Calculated properties

formula  symmetry  system  method  phonon-limited electrical resistivity at room temperature (r2SCAN, including any spin-orbit correction) [micro-ohm cm]  r2SCAN electron mean free path at room temperature, including any spin-orbit correction [nm]
Zr3Ca2C2O3  R-3m, No. 166  spin-orbit: if heavy  phonons alone in r2SCAN, at 300 K  23.25  13.7